First-principles data

Tm3Fe11B4 [P6/mmm]; DFT (PBE); volume of the unit cell 218.5 Å³; number of formula units Z 1
Ga2AlBP4 [Cm]; PET-MAD-S 1.6+D3(BJ) (machine-learned potential); volume of the unit cell (16 atoms) 283.1 Å³; volume per atom 17.69 Å³
N2IBrCl2 [P-1]; rVV10; volume of the unit cell 342.4 Å³; number of formula units Z 2; volume per atom 28.54 Å³
OsTeSe [Pmn21]; MACE-MPA-0 (machine-learned potential); volume of the unit cell 126.8 Å³; number of formula units Z 2
Ba2PbTi3O9 [P4/mmm]; DFT (PBE); cell volume 193.4 Å³; number of atoms in the cell 15; volume per atom 12.89 Å³
Pb2Hg3S4Se [R3m]; DFT (PBEsol); unit-cell volume (hexagonal axes) 884.2 Å³; number of atoms in the cell 30
Ti4GaC2Se [P-6m2]; SevenNet-l3i5 (machine-learned potential); volume of the unit cell 109.5 Å³; number of formula units Z 1
Ba2ZrRuO6 [Fm-3m]; SevenNet-l3i5 (machine-learned potential); conventional cell volume (40 atoms) 572.6 Å³; volume per atom 14.31 Å³
In4GeBi2S [I-42m]; r2SCAN+D3(BJ)-ATM; volume of the unit cell (16 atoms) 521.1 Å³
BaPbSn [P2/m]; r2SCAN+rVV10; cell volume V 217.3 Å³; number of formula units Z 2; volume per atom 36.22 Å³
FeSi2 [Fm-3m]; rSCAN; unit cell volume 153.9 Å³; number of atoms in the cell 12
ScMn11B [P1]; r2SCAN meta-GGA; volume of the conventional unit cell 182.1 Å³; number of formula units Z 1
Mg2STe [R3m]; WC; unit-cell volume (hexagonal axes) 331.1 Å³; number of formula units Z 3
TlRbLi2Te2 [P4mm]; MACE-MPA-0 (machine-learned potential); conventional cell volume (6 atoms) 192.9 Å³; volume per atom 32.15 Å³
ordered In0.5Ga0.5Se [P4/ncc]; rev-vdW-DF2; volume of the unit cell (16 atoms) 413.3 Å³
Li2CuFeRh4O9 [Cm]; r2SCAN+U; volume of the conventional unit cell (Z = 4) 726.2 Å³
AgGaOSe [Pmm2]; PBE+D3(BJ); cell volume (4 atoms) 77.75 Å³; volume per atom 19.44 Å³
Au2Pb [Fd-3m]; WC; volume of the conventional unit cell 511.1 Å³; number of formula units Z 8
Y2Rh3Cu [R-3m]; r2SCAN meta-GGA; volume of the unit cell (hexagonal axes) 309.7 Å³; number of formula units Z 3
PbZr15O32 [P1]; r2SCAN meta-GGA; unit cell volume 570.7 Å³; number of formula units Z 1
Y3Mg2Al [P-3m1]; r2SCAN meta-GGA; conventional cell volume 155.9 Å³; number of atoms in the cell 6
Ca2La2AlGaS8 [Pm]; HSE06 hybrid DFT; unit-cell volume (14 atoms) 330.0 Å³; volume per atom 23.57 Å³
rock-salt GeS [Fm-3m]; MS2; unit-cell volume (Z = 4) 155.5 Å³
Cu2Mg2(SO4)3 [Pbcn]; r2SCAN meta-GGA; volume of the conventional unit cell (76 atoms) 933.3 Å³; volume per atom 12.28 Å³